DFT results

[r2SCAN+rVV10] 2H-VS2: Bader partial charge averaged over V sites = 1.51 e, Bader partial charge averaged over S sites = -0.76 e
[DFT-r2SCAN] NdCoH6 (R-3m): Bader partial charge averaged over Nd sites = 2.05 e, Bader partial charge averaged over Co sites = 0.33 e, Bader partial charge averaged over H sites = -0.40 e
[DFT-r2SCAN] SrB2TeO6 (R-3): Bader partial charge averaged over Sr sites = 1.70 e, Bader partial charge averaged over B sites = 2.41 e, Bader partial charge averaged over Te sites = 2.49 e, Bader partial charge averaged over O sites = -1.50 e
[r2SCAN+rVV10] Ce2AsTe3 (P-4m2): Bader partial charge averaged over Ce sites = 1.64 e, Bader partial charge averaged over As sites = -0.65 e, Bader partial charge averaged over Te sites = -0.87 e
[r2SCAN+U] Ni2V4O9 (Cc): Bader partial charge averaged over Ni sites = 1.32 e, Bader partial charge averaged over V sites = 2.09 e, Bader partial charge averaged over O sites = -1.22 e
[DFT-r2SCAN] Sc3CoGa3Si2 (P-62m): Bader partial charge averaged over Sc sites = 1.50 e, Bader partial charge averaged over Co sites = -0.94 e, Bader partial charge averaged over Ga sites = -0.21 e, Bader partial charge averaged over Si sites = -1.47 e
[DFT-r2SCAN] Ag2PbGeS4 (Ama2): Bader partial charge averaged over Ag sites = 0.41 e, Bader partial charge averaged over Pb sites = 1.15 e, Bader partial charge averaged over Ge sites = 1.42 e, Bader partial charge averaged over S sites = -0.84 e
[DFT-r2SCAN] Y3Pt8Au (R3m): Bader partial charge averaged over Y sites = 1.84 e, Bader partial charge averaged over Pt sites = -0.64 e, Bader partial charge averaged over Au sites = -0.37 e
[DFT-r2SCAN] Y2ZrAg (P4/mmm): Bader partial charge averaged over Y sites = 1.22 e, Bader partial charge averaged over Zr sites = -1.03 e, Bader partial charge averaged over Ag sites = -1.41 e
[r2SCAN+U] RbNiPdF6 (C2): Bader partial charge averaged over Rb sites = 0.94 e, Bader partial charge averaged over Ni sites = 1.49 e, Bader partial charge averaged over Pd sites = 1.60 e, Bader partial charge averaged over F sites = -0.67 e
[DFT-r2SCAN] TiVMoCo (F-43m): Bader partial charge averaged over Ti sites = 1.23 e, Bader partial charge averaged over V sites = 0.76 e, Bader partial charge averaged over Mo sites = -0.90 e, Bader partial charge averaged over Co sites = -1.08 e
[DFT-r2SCAN] Ba2Ni3Ge2 (Pmma): Bader partial charge averaged over Ba sites = 1.08 e, Bader partial charge averaged over Ni sites = -0.30 e, Bader partial charge averaged over Ge sites = -0.63 e
[r2SCAN+rVV10] C8H3Cl2FN2 (P21/c): Bader partial charge averaged over C sites = 0.40 e, Bader partial charge averaged over H sites = 0.12 e, Bader partial charge averaged over N sites = -1.26 e, Bader partial charge averaged over Cl sites = -0.18 e, Bader partial charge averaged over F sites = -0.69 e
[DFT-r2SCAN] ordered Ba0.25Ca0.75 (Pmmm): Bader partial charge averaged over Ba sites = 0.56 e, Bader partial charge averaged over Ca sites = -0.19 e
[DFT-r2SCAN] Ir2Ge5 (C2/c): Bader partial charge averaged over Ir sites = -0.96 e, Bader partial charge averaged over Ge sites = 0.38 e
[DFT-r2SCAN] Ag5Au6In (Immm): Bader partial charge averaged over Ag sites = 0.19 e, Bader partial charge averaged over Au sites = -0.30 e, Bader partial charge averaged over In sites = 0.83 e
[r2SCAN+rVV10] Ca4La2Bi3O2 (I4/mmm): Bader partial charge averaged over Ca sites = 1.41 e, Bader partial charge averaged over La sites = 1.56 e, Bader partial charge averaged over Bi sites = -1.93 e, Bader partial charge averaged over O sites = -1.49 e
[r2SCAN+rVV10] Ca4Pt (Cmce): Bader partial charge averaged over Ca sites = 0.79 e, Bader partial charge averaged over Pt sites = -3.17 e
[r2SCAN+rVV10] Ca2SnS (R-3m): Bader partial charge averaged over Ca sites = 1.43 e, Bader partial charge averaged over Sn sites = -1.31 e, Bader partial charge averaged over S sites = -1.55 e
[DFT-r2SCAN] Zr8Ni3Ag (P4/mmm): Bader partial charge averaged over Zr sites = 0.73 e, Bader partial charge averaged over Ni sites = -1.42 e, Bader partial charge averaged over Ag sites = -1.14 e
[DFT-r2SCAN] CaTaNbO6 (P-31c): Bader partial charge averaged over Ca sites = 1.68 e, Bader partial charge averaged over Ta sites = 3.00 e, Bader partial charge averaged over Nb sites = 2.87 e, Bader partial charge averaged over O sites = -1.26 e
[r2SCAN+rVV10] RbNa(NH2)2 (Pnma): Bader partial charge averaged over Rb sites = 0.83 e, Bader partial charge averaged over Na sites = 0.84 e, Bader partial charge averaged over N sites = -1.40 e, Bader partial charge averaged over H sites = 0.28 e
[DFT-r2SCAN] FeGaAl (Pmmm): Bader partial charge averaged over Fe sites = -1.29 e, Bader partial charge averaged over Ga sites = -0.03 e, Bader partial charge averaged over Al sites = 1.32 e
[r2SCAN+rVV10] SnGe4Te4Se (R3m): Bader partial charge averaged over Sn sites = 0.82 e, Bader partial charge averaged over Ge sites = 0.42 e, Bader partial charge averaged over Te sites = -0.42 e, Bader partial charge averaged over Se sites = -0.80 e
[DFT-r2SCAN] NH6AsO4 (I-42d): Bader partial charge averaged over N sites = -1.14 e, Bader partial charge averaged over H sites = 0.55 e, Bader partial charge averaged over As sites = 2.82 e, Bader partial charge averaged over O sites = -1.25 e
[DFT-r2SCAN] SrCaPdAg (Amm2): Bader partial charge averaged over Sr sites = 1.30 e, Bader partial charge averaged over Ca sites = 1.35 e, Bader partial charge averaged over Pd sites = -1.48 e, Bader partial charge averaged over Ag sites = -1.17 e
[r2SCAN+rVV10] LaAgSe2 (R-3m): Bader partial charge averaged over Ag sites = 0.37 e, Bader partial charge averaged over La sites = 1.83 e, Bader partial charge averaged over Se sites = -1.10 e
[DFT-r2SCAN] MnCu2Au2 (C2/m): Bader partial charge averaged over Mn sites = 0.94 e, Bader partial charge averaged over Cu sites = 0.14 e, Bader partial charge averaged over Au sites = -0.61 e
[DFT-r2SCAN] HoAl2 (Fd-3m): Bader partial charge averaged over Ho sites = 1.26 e, Bader partial charge averaged over Al sites = -0.63 e
[DFT-r2SCAN] Li3PaS4 (P2/c): Bader partial charge averaged over Li sites = 0.91 e, Bader partial charge averaged over Pa sites = 2.34 e, Bader partial charge averaged over S sites = -1.27 e
[DFT-r2SCAN] CaMgSi (P21/m): Bader partial charge averaged over Ca sites = 1.35 e, Bader partial charge averaged over Mg sites = 1.47 e, Bader partial charge averaged over Si sites = -2.82 e
[r2SCAN+rVV10] TlAuI3 (C2/m): Bader partial charge averaged over Tl sites = 0.65 e, Bader partial charge averaged over Au sites = 0.05 e, Bader partial charge averaged over I sites = -0.24 e